Computed values

Rb$_2$Au$_2$P$_2$S$_6$ (C2/m, monoclinic)
functional: r2SCAN+rVV10 shifted to the HSE06 gap
refractive index at long wavelengths: 2.29
electronic permittivity: 5.22
refractive index at 589 nm: 2.41
birefringence at long wavelengths: 0.128
birefringence at 589 nm: 0.147
onset of direct absorption at 1 per μm: 2.69 eV

C$_{17}$H$_{50}$Br (P1, triclinic)
functional: r2SCAN+rVV10
energy of formation: -0.19 eV per atom

garnet-type Sr$_3$In$_2$Ge$_3$O$_{12}$
functional: DFT-r2SCAN
computed band gap: 3.38 eV

CaPb$_2$Cl$_6$ (P4$_2$/mnm, tetragonal)
functional: r2SCAN+rVV10
energy of formation: -1.85 eV per atom

HgIn4As4Se (R3m), Se on As's site, site 3a at 0 0 0.05, in the growth that favours it most
functional: r2SCAN+rVV10 with HSE06 band edges
remark: Its formation energy is below zero at every Fermi level, so either the crystal takes up this defect in bulk, or a competing phase that would limit it isn't listed
formation energy with Fermi level at valence band top (charge +1): -0.51 eV
formation energy with Fermi level at valence band top (charge 0): -0.21 eV

C12H12N6O2 (P21/c)
functional: r2SCAN+rVV10
mean Bader charge (C): 0.58 e
mean Bader charge (H): 0.09 e
mean Bader charge (O): -0.80 e
mean Bader charge (N): -1.06 e

K$_3$Rh(C$_2$O$_4$)$_2$Cl$_2$·4H$_2$O (C2/m, monoclinic), holes
functional: HSE06 + spin-orbit coupling
remark: The holes are so heavy that they may hop rather than move in bands, which the calculation assumes
Seebeck coefficient at 900 K (doping 1e+18 per cm³): 809 μV/K
Seebeck coefficient at 900 K (doping 1e+19 per cm³): 610 μV/K
Seebeck coefficient at 900 K (doping 1e+20 per cm³): 412 μV/K
Seebeck coefficient at 900 K (doping 1e+21 per cm³): 216 μV/K

trigonal SnS$_2$(0001)/orthorhombic CrSBr(001) junction
functional: r2SCAN+rVV10 with HSE06 band edges
valence offset (film less substrate): -0.339 eV
conduction offset (film less substrate): 0.211 eV